Calculated properties

When monoclinic BaAg<sub>2</sub>Rb<sub>2</sub>Cl<sub>6</sub> in C2/m is calculated with r²SCAN+rVV10, the unit cell volume is 708.4 Å³ and the number of formula units Z is 2. We ran TPSS on BaPbSrCaTe4 in P2/m and found that its volume of the unit cell is 301.1 Å³ and its number of atoms in the cell is 8. When orthorhombic CuV<sub>2</sub>Ge<sub>4</sub> in Cmcm is calculated with DFT-PBE, the unit cell volume is 414.4 Å³, the number of formula units Z is 4 and the volume per atom is 14.80 Å³. We ran DFT-HSE06 on AgAuInGaO₄ in P2/c, #13 and found that its unit-cell volume (Z = 2) is 213.6 Å³ and its volume per atom is 13.35 Å³. We ran DFT (LDA) on diamond-cubic Ge in Fd-3m and found that its conventional cell volume is 182.5 Å³ and its number of atoms in the cell is 8. We ran PET-MAD-S 1.6 (machine-learned potential) on In2AgSb in Amm2 and found that its unit cell volume (Z = 2) is 226.9 Å³. We ran DFT-HSE06 on LiAu2Sn in Fm-3m and found that its volume of the conventional unit cell is 289.6 Å³ and its number of formula units Z is 4. We ran DFT-PBEsol on tetragonal Hf<sub>4</sub>AlN<sub>4</sub> in I4/m and found that its unit cell volume is 217.7 Å³ and its number of atoms in the cell is 18. When orthorhombic AlYSe<sub>3</sub> in Pnma is calculated with r²SCAN+rVV10, the cell volume V (20 atoms) is 572.6 Å³. When orthorhombic AgRbGe<sub>2</sub>S<sub>5</sub> in P222<sub>1</sub> is calculated with DFT-r2SCAN, the conventional cell volume (18 atoms) is 438.5 Å³. We ran r²SCAN+rVV10 on tetragonal AlCu<sub>2</sub>Ag in I4/mmm and found that its unit-cell volume (Z = 2) is 107.7 Å³. We ran PET-OMat-S (machine-learned potential) on monoclinic ZrInAgSe<sub>3</sub> in P2<sub>1</sub>/m and found that its conventional cell volume is 312.8 Å³, its number of atoms in the cell is 12 and its volume per atom is 26.07 Å³. When rock-salt SrTe in Fm-3m is calculated with optB88-vdW, the unit cell volume is 299.0 Å³ and the number of formula units Z is 4. When tetragonal Ru<sub>2</sub>WGe in P4/mmm is calculated with DFT-r2SCAN, the unit cell volume (4 atoms) is 56.20 Å³. When In6AlSb7 in R3m is calculated with DFT-PBEsol, the cell volume V (hexagonal axes, Z = 3) is 1423 Å³ and the volume per atom is 33.87 Å³. We ran DFT-r2SCAN on tetragonal AlAu<sub>2</sub>CaS<sub>4</sub> in I-42m and found that its unit-cell volume (Z = 2) is 329.6 Å³. We ran optB88-vdW on hexagonal WSeTe in P-6m2 and found that its cell volume V is 145.2 Å³, its number of atoms in the cell is 6 and its volume per atom is 24.20 Å³. When rhombohedral Bi<sub>2</sub>ZrCa in R-3m is calculated with MACE-MPA-0 (machine-learned potential), the volume of the conventional unit cell (hexagonal axes) is 362.7 Å³ and the number of atoms in the cell is 12. We ran DFT-PBEsol on trigonal Mg<sub>2</sub>SrSb<sub>2</sub> in P-3m1 and found that its unit cell volume (5 atoms) is 148.5 Å³. When cubic Zn<sub>3</sub>S<sub>4</sub> in Fd-3m is calculated with DFT-PBE, the conventional cell volume (Z = 8) is 1063 Å³ and the volume per atom is 18.98 Å³. When rhombohedral GaInSc<sub>2</sub>O<sub>6</sub> in R3 is calculated with DFT-PBEsol, the unit cell volume (hexagonal axes) is 342.8 Å³ and the number of formula units Z is 3. When rhombohedral ZnCd<sub>2</sub>CaSe<sub>4</sub> in R3m is calculated with DFT-HSE06, the unit cell volume (hexagonal axes) is 695.6 Å³, the number of atoms in the cell is 24 and the volume per atom is 28.98 Å³. When hexagonal GaIrSc in P-62m is calculated with DFT-r2SCAN, the volume of the unit cell is 152.6 Å³ and the number of formula units Z is 3. We ran r²SCAN+rVV10 on monoclinic C<sub>15</sub>H<sub>12</sub>N<sub>2</sub>O<sub>2</sub> in Cc and found that its cell volume (Z = 4) is 1205 Å³.